- Ag3In2(PO4)3 (space group C2/c, monoclinic): r²SCAN field gradient Vzz (In) -6.44 ×10²¹ V/m², field gradient's asymmetry (In) 0.50, quadrupole coupling size (In) 120 MHz, highest NQR line (In) 19.6 MHz